DFT results

Compound & Symmetry & Theory & Cell volume per atom [A^3/atom] \\
\hline
intermetallic BaPdAlGa & No. 160 & r²SCAN & 25.4 \\
Y5Sn3N8 & R-3m & PET-MAD-S 1.6 (machine-learned potential) & 14.3 \\